DFT results

Compound & Symmetry & Functional & Result \\
\hline
tetragonal lead(II,IV) oxide & - & r2SCAN meta-GGA & avg. Bader charge (Pb) 1.57 e; avg. Bader charge (O) -1.18 e \\
MnSn3S6 & P21/m & r2SCAN meta-GGA & avg. Bader charge (Mn) 1.28 e; avg. Bader charge (Sn) 1.49 e; avg. Bader charge (S) -0.96 e \\
Cr$_{3}$SnN (chromium tin nitride) & No. 115 & r2SCAN meta-GGA & avg. Bader charge (Cr) 0.84 e; avg. Bader charge (Sn) -0.80 e; avg. Bader charge (N) -1.72 e \\
Ir-Cu-Zn compound IrCu$_{2}$Zn$_{2}$ & No. 15 & r2SCAN meta-GGA & avg. Bader charge (Ir) -0.91 e; avg. Bader charge (Cu) 0.07 e; avg. Bader charge (Zn) 0.38 e \\
Y-Zr-Rh compound Y$_{2}$Zr$_{3}$Rh$_{2}$ & No. 12 & r2SCAN meta-GGA & avg. Bader charge (Y) 1.35 e; avg. Bader charge (Zr) 0.67 e; avg. Bader charge (Rh) -2.36 e \\
Zr$_{3}$PSe$_{3}$ & No. 11 & r2SCAN meta-GGA & avg. Bader charge (Zr) 1.79 e; avg. Bader charge (P) -1.97 e; avg. Bader charge (Se) -1.14 e \\
ScPd2Si2 & I4/mmm & r2SCAN meta-GGA & avg. Bader charge (Sc) 1.64 e; avg. Bader charge (Pd) -0.83 e; avg. Bader charge (Si) 0.01 e \\
Cs$_{2}$Li$_{2}$HfSe$_{4}$ (cesium lithium hafnium selenide) & No. 21 & r²SCAN+rVV10 & avg. Bader charge (Cs) 0.80 e; avg. Bader charge (Li) 0.88 e; avg. Bader charge (Hf) 1.89 e; avg. Bader charge (Se) -1.31 e \\
Sr2Ca3Sb4 & P21/c & r²SCAN+rVV10 & avg. Bader charge (Sr) 1.39 e; avg. Bader charge (Ca) 1.38 e; avg. Bader charge (Sb) -1.73 e \\
BaS2O7 & P-1 & r2SCAN meta-GGA & avg. Bader charge (Ba) 1.77 e; avg. Bader charge (S) 3.99 e; avg. Bader charge (O) -1.39 e \\
MgSb2S4 & C2/m & r²SCAN+rVV10 & avg. Bader charge (Mg) 1.70 e; avg. Bader charge (Sb) 1.28 e; avg. Bader charge (S) -1.06 e \\
Na2LiSc3Se6 & C2/m & r2SCAN meta-GGA & avg. Bader charge (Na) 0.86 e; avg. Bader charge (Li) 0.92 e; avg. Bader charge (Sc) 1.82 e; avg. Bader charge (Se) -1.35 e \\
Mn-Co compound Mn$_{5}$Co & No. 123 & r2SCAN meta-GGA & avg. Bader charge (Mn) 0.11 e; avg. Bader charge (Co) -0.54 e \\
Sr2Ag6Ga3 & R-3c & r2SCAN meta-GGA & avg. Bader charge (Sr) 1.41 e; avg. Bader charge (Ag) -0.49 e; avg. Bader charge (Ga) 0.04 e \\
Ba3PtP & P21/c & r²SCAN+rVV10 & avg. Bader charge (Ba) 1.15 e; avg. Bader charge (Pt) -1.58 e; avg. Bader charge (P) -1.88 e \\
Y-Ni-Zn-Ga compound YNi$_{4}$ZnGa$_{2}$ & No. 166 & r2SCAN meta-GGA & avg. Bader charge (Y) 1.70 e; avg. Bader charge (Ni) -0.54 e; avg. Bader charge (Zn) 0.24 e; avg. Bader charge (Ga) 0.11 e \\
K$_{2}$NdP$_{5}$O$_{15}$ & No. 9 & r2SCAN meta-GGA & avg. Bader charge (K) 0.90 e; avg. Bader charge (Nd) 2.43 e; avg. Bader charge (P) 3.87 e; avg. Bader charge (O) -1.57 e \\
Ba3Mg7In4 & C2/m & r2SCAN meta-GGA & avg. Bader charge (Ba) 1.11 e; avg. Bader charge (Mg) 0.94 e; avg. Bader charge (In) -2.48 e \\
Ca3RuC4 & C2/m & r2SCAN meta-GGA & avg. Bader charge (Ca) 1.43 e; avg. Bader charge (Ru) -0.65 e; avg. Bader charge (C) -0.91 e \\
Sc$_{3}$Pt$_{2}$Si$_{4}$ (scandium platinum silicide) & No. 12 & r2SCAN meta-GGA & avg. Bader charge (Sc) 1.61 e; avg. Bader charge (Pt) -2.05 e; avg. Bader charge (Si) -0.18 e \\
Ge$_{2}$WF$_{8}$ & No. 2 & r²SCAN+U+rVV10 & avg. Bader charge (Ge) 1.56 e; avg. Bader charge (W) 2.75 e; avg. Bader charge (F) -0.73 e \\
Li$_{2}$AgNiCl$_{6}$ (lithium silver nickel chloride) & No. 1 & r²SCAN+U & avg. Bader charge (Li) 0.91 e; avg. Bader charge (Ag) 0.85 e; avg. Bader charge (Ni) 1.18 e; avg. Bader charge (Cl) -0.64 e \\
TiTa3Mo & Cm & r2SCAN meta-GGA & avg. Bader charge (Ti) 1.06 e; avg. Bader charge (Ta) -0.09 e; avg. Bader charge (Mo) -0.79 e \\
Zr-Rh-Ga compound Zr$_{3}$RhGa$_{3}$ & No. 63 & r2SCAN meta-GGA & avg. Bader charge (Zr) 1.37 e; avg. Bader charge (Rh) -1.32 e; avg. Bader charge (Ga) -0.93 e \\
Ni-Ir-Ga compound NiIr$_{3}$Ga$_{3}$ & No. 65 & r2SCAN meta-GGA & avg. Bader charge (Ni) 0.20 e; avg. Bader charge (Ir) -0.80 e; avg. Bader charge (Ga) 0.74 e \\
Ca-In-Ga compound CaIn$_{4}$Ga$_{2}$ & No. 65 & r2SCAN meta-GGA & avg. Bader charge (Ca) 1.42 e; avg. Bader charge (In) -0.05 e; avg. Bader charge (Ga) -0.60 e \\
Nb$_{4}$MoS$_{10}$ (niobium molybdenum sulfide) & No. 160 & r²SCAN+rVV10 & avg. Bader charge (Nb) 1.72 e; avg. Bader charge (Mo) 1.36 e; avg. Bader charge (S) -0.82 e \\
Li$_{4}$MnBr$_{6}$F & No. 216 & r²SCAN+U+rVV10 & avg. Bader charge (Li) 0.90 e; avg. Bader charge (Mn) 1.43 e; avg. Bader charge (Br) -0.68 e; avg. Bader charge (F) -0.93 e \\
La2Rh2Pd4B & P4/mmm & r2SCAN meta-GGA & avg. Bader charge (La) 1.49 e; avg. Bader charge (Rh) -0.54 e; avg. Bader charge (Pd) -0.47 e; avg. Bader charge (B) -0.04 e \\
BaAg$_{2}$SbCl$_{8}$ & No. 2 & r²SCAN+rVV10 & avg. Bader charge (Ag) 0.70 e; avg. Bader charge (Ba) 1.64 e; avg. Bader charge (Sb) 1.82 e; avg. Bader charge (Cl) -0.61 e \\
Ba-Au-Sn compound BaAu$_{4}$Sn$_{12}$ & No. 204 & r2SCAN meta-GGA & avg. Bader charge (Ba) 1.28 e; avg. Bader charge (Au) -1.02 e; avg. Bader charge (Sn) 0.23 e \\
Y-Sc-In compound Y$_{5}$ScIn$_{4}$ & No. 123 & r2SCAN meta-GGA & avg. Bader charge (Y) 1.26 e; avg. Bader charge (Sc) -0.30 e; avg. Bader charge (In) -1.50 e \\